## Li2BeCl4 (space group I-4)
r²SCAN results
volume of the unit cell (Z = 2): 289.9 Å³